Compound & Method & Remark & κ$_{tot}$(300 K) [W m-1 K-1] & Electronic thermal conductivity at 300 K [W m-1 K-1] & Vibrational thermal conductivity κ$_{vib}$ (300 K) [W m-1 K-1] \\
\hline
amorphous ZrWAl (atomic ratio Zr:W:Al = 67:28:5) & r2SCAN & a learned potential made the glass; some cells are partly ordered; this method failed its lab check & 5.57 & 5.03 & 0.54 \\
amorphous MoCu (atomic ratio Mo:Cu = 77:23) & r2SCAN & a learned potential made the glass; some cells are partly ordered; this method failed its lab check & 7.11 & 6.29 & 0.82 \\
amorphous WNb (atomic ratio W:Nb = 64:36) & r2SCAN & a learned potential made the glass; some cells are partly ordered; this method failed its lab check & 6.61 & 6.02 & 0.60 \\
amorphous Pd80Si20 & r2SCAN & a learned potential made the glass; this method failed its lab check & 8.56 & 7.94 & 0.62 \\